Computed values

crystal  symmetry  system  functional  remark  result
Na2Mg(SO3)2·2H2O  P-1, #2  holes  r2SCAN with spin–orbit coupling  The holes are so heavy that they may hop rather than move in bands, which the calculation assumes  thermopower at 300 K for a doping level of 1e+18 cm⁻³ 799 uV/K; thermopower at 300 K for a doping level of 1e+19 cm⁻³ 601 uV/K; thermopower at 300 K for a doping level of 1e+20 cm⁻³ 402 uV/K; thermopower at 300 K for a doping level of 1e+21 cm⁻³ 198 uV/K
Ba2Te3  P-1  -  HSE06 with spin–orbit coupling  -  σ/τ (undoped, best-conducting axis, 900 K) 0.0087 ×10¹⁸ per Ω m s; relaxation-time-normalized conductivity at 900 K (undoped, second-highest principal value) 0.0012 ×10¹⁸ per Ω m s; undoped electrical conductivity normalised by relaxation time τ (third principal axis, 900 K) 0.00066 ×10¹⁸ per Ω m s
Ba2SrCaTe4  Cmmm, #65  -  SevenNet-0 (machine-learned potential)  -  isotropic shear modulus μ (Hill approximation) 12.14 GPa; polycrystalline Young's modulus (Hill) 31.95 GPa; largest normal-mode wavenumber at the simulation cell's Brillouin-zone center 119.8 cm-1; alloy formation enthalpy from the Cmmm parent compounds Ba3CaTe4 and Sr3CaTe4 25.4 meV per atom; Poisson's ratio νH in the Hill approximation 0.316; polycrystalline longitudinal elastic wave velocity vl 3.080 km/s
Nb3Se2  I4/mmm  -  vdW-DF3-opt2  -  atomic volume 19.4 Å3/atom
Sr2Ti2O5  P42/mmc  wavelength: 633, thickness: 10  DFT (r2SCAN)  -  minimum principal-axis plasma energy ħω_p,min 2.02 eV; ratio of the second-largest to the largest principal plasma energy 1; photon-energy span of the optically clear window above the lowest-lying plasmon mode 2.18 eV; reflectivity R(λ = 633 nm) 6 %; localized surface plasmon resonance quality factor −ε1/ε2 at 633 nm 0.00; CIELAB L* 30
NaLuS2  R-3m, #166  Lu-on-Na antisite defect (Lu_Na), in the growth that favours it most  r2SCAN with HSE06 band edges  further charges may be stable  ΔHf (EF = E_VBM + Eg/2) -2.02 eV
Pt5CuSi  P4/mmm, #123  -  HISS+SOC  -  electronic density of states near the Fermi level (within about 0.2 eV) 0.497 states/eV per atom
Nd2HgO4  C2/m  -  DFT (r2SCAN)  -  one-dimensional r.m.s. amplitude of vibration of neodymium atoms at 298 K 0.069 angstrom; one-dimensional r.m.s. amplitude of vibration of mercury atoms at 298 K 0.093 angstrom; one-dimensional r.m.s. amplitude of vibration of oxygen atoms at 298 K 0.087 angstrom
La3IrO7  Cmcm  -  DFT (r2SCAN)  -  number of electrons in occupied 5d states per La atom 1.1; band center ε_5d − E_VBM of occupied La states -3.34 eV; number of electrons in occupied 4f states per La atom 0.2; band center ε_4f − E_VBM of occupied La states -2.35 eV; number of electrons in occupied 5d states per Ir atom 6.3; band center ε_5d − E_VBM of occupied Ir states -4.33 eV
Ba2TaAs3  Pnma  -  hybrid DFT (HSE06)  -  calculated smallest valence-to-conduction band separation at the same k-point 1.13 eV
GaP  -  diffusion of interstitial Sb, charge state +1  RPA+ on HSE06's orbitals  -  3D migration barrier 1.18 eV
SnTe2  P-3m1  neutral Te interstitial, 27-atom cell, Te-rich  MS0  doubtful: it includes the strain energy of another functional's geometry  ΔEf 2.22 eV
BaZnSb2  P4/nmm, #129  +0.8% biaxial strain in the (001) plane  HSE12s  -  atomic volume 30.7 Å3/atom
Sr2MgPt4Ge3  P-4m2, #115  -  DFT (r2SCAN)  -  bulk modulus B 103 GPa
AuCuHgSnS4  I-4, #82  -  MACE-MPA-0 (machine-learned potential)  -  E_form -0.20 eV atom⁻¹
ScMgGa3  Cmcm, #63  -  DFT (r2SCAN)  -  EFG Vzz (Sc) -1.40 ×10²¹ V/m²; quadrupole asymmetry parameter for scandium 0.84; modulus of the scandium nuclear quadrupole coupling e²Qq/h 7.44 MHz; highest zero-field quadrupole resonance frequency of the Sc nuclei 1.47 MHz; EFG Vzz (Mg) -0.49 ×10²¹ V/m²; quadrupole asymmetry parameter for magnesium 0.69